Simulation summary

compound, symmetry, theory, result
Sr24HfTi7O40, I-4m2, r2SCANh, volume of the conventional unit cell 2186 Å³; number of formula units Z 2
Cs2Zn10P3Br13, Pc, r2SCAN+rVV10, volume of the conventional unit cell 1588 Å³; number of formula units Z 2; volume per atom 28.35 Å³